Simulation summary

r2SCAN+rVV10 gives NbAg₃Te₄ [P4̄3m] a mean electron effective mass of 1.10 electron masses.

r2SCAN gives La2CoCu3As4 [P-4m2] a states at the Fermi level of 0.36 per eV per atom.

r2SCAN+rVV10 with HSE06 band edges predicts that HfS₃(001) [P2₁/m] on TaON(100) [P2₁/c] has a valence offset (film less substrate) of 1.01 eV and a conduction offset (film less substrate) of -0.128 eV.

r2SCAN predicts that IrNi₄Co [P1̄] has a mean Bader basin volume (Co) of 10.0 Å³, a mean Bader basin volume (Ni) of 10.5 Å³ and a mean Bader basin volume (Ir) of 16.1 Å³.

LDA predicts that MnNiIrSn [Pmmm] has a formation energy of -0.03 eV per atom.

r2SCAN gives the neutral point defect V_{Hf} in RuHf₂Ge₂ [P4/mbm] (30-atom supercell) a mean outward shift of the defect site's first shell of neighbours of -0.020 Å and a largest shift of a host atom of 0.255 Å.

HSE06 + SOC gives conduction electrons in In₂TeSe₄ [I4/m] a Seebeck coefficient at 900 K (doping 1e+18 per cm³) of -579 μV/K, a Seebeck coefficient at 900 K (doping 1e+19 per cm³) of -382 μV/K, a Seebeck coefficient at 900 K (doping 1e+20 per cm³) of -199 μV/K and a Seebeck coefficient at 900 K (doping 1e+21 per cm³) of -90 μV/K.

r2SCAN predicts that a (001) slab of Sc₂Cu₂O₅ [Pna2₁] (top layer a half-occupied layer of O, then Cu) has a mean surface energy of 1.26 J/m², an empty surface states below conduction bottom of 0.75 eV and a mean tensile surface stress averaged over directions of -0.1 N/m.

r2SCAN predicts that TcAl12 [Im-3] has a nearest neighbours (Tc–Al) of 2.69 Å.

r2SCAN gives ZrHfBa₂N₄ [P4mm] a mean Bader basin volume (Ba) of 25.7 Å³, a mean Bader basin volume (Hf) of 11.7 Å³, a mean Bader basin volume (Zr) of 11.8 Å³ and a mean Bader basin volume (N) of 17.5 Å³.

MACE-MPA-0 (machine-learned potential) gives Cu₂CaO₃ [Cmmm] a formation energy of -1.49 eV per atom.

r2SCAN with HSE06 band edges predicts that the point defect V_{Mo} in Mo₂InBi₃O₁₂ [C2/c] (at the chemical potential limit most favorable to the defect) (remark: further charges may be stable) has a formation energy with Fermi level in mid gap of 4.86 eV.

r2SCAN gives Ir₂Ba₃O₉ [R3̄c] a bulk modulus of 79 GPa.

r2SCAN predicts that InEu₃O₆ [Cmc2₁] has an energy above hull of 51 meV/atom, a cohesive energy of 5.37 eV/atom and a density of 7.56 g/cm³.

TM gives the point defect Sb_{Ge} (site 3 of 6) in Sn₂SiGe₃ [P1] (sublattice concentration 1/12) (remark: doubtful: it includes the strain energy of another functional's geometry) a substitution energy of 0.58 eV.

r2SCAN gives MnRhIr6 [P4/mmm] an elastic constant (C11) of 510 GPa, an elastic constant (C12) of 224 GPa, an elastic constant (C13) of 213 GPa, an elastic constant (C33) of 503 GPa, an elastic constant (C44) of 228 GPa and an elastic constant (C66) of 225 GPa.

r2SCAN+rVV10 with HSE06 band edges gives Pa-3 SrN2O6(100) on I4/m XeIF7(001) a valence offset (film less substrate) of 1.41 eV and a conduction offset (film less substrate) of 2.49 eV.

r2SCAN+rVV10 predicts that C13H8AgF3N2O3S2 [P-1] has a mean Bader charge (Ag) of 0.66 e, a mean Bader charge (C) of 0.27 e, a mean Bader charge (O) of -1.39 e, a mean Bader charge (N) of -1.29 e, a mean Bader charge (H) of 0.09 e and a mean Bader charge (S) of 1.91 e.

r2SCAN gives Sc5CoAu4 [P4/mmm] a field gradient Vzz (Co) of 1.41 ×10²¹ V/m², a field gradient's asymmetry (Co) of 0.00, a quadrupole coupling size (Co) of 14.3 MHz and a highest NQR line (Co) of 3.07 MHz.

r2SCAN+rVV10 predicts that PbLiKCl₄ [P2₁/m] has an electron density of states mass of 2.7 m_e, an effective density of conduction states at 300 K of 1.1e+20 per cm³, a distance to the next conduction band of 0.02 eV, a hole mass of 2.4 m_e, a hole density of states mass of 3.7 m_e and an effective density of valence states at 300 K of 1.8e+20 per cm³.

r2SCAN with HSE06's shift predicts that a-In-Si-Sn-Mg-O (cation ratio In:Si:Sn:Mg = 41:24:23:12) (remark: a learned potential made the glass) has a refractive index at 633 nm of 1.905.

HSE12 gives CsRbK4Br6 [C2/m] a computed band gap of 5.80 eV.

r2SCAN gives GaAuCu₄ [Pmmn] a states at Fermi level with spin-orbit coupling of 0.29 per eV per atom.

r2SCAN gives NbCu [Cmcm] a volume of 14.8 Å³ per atom.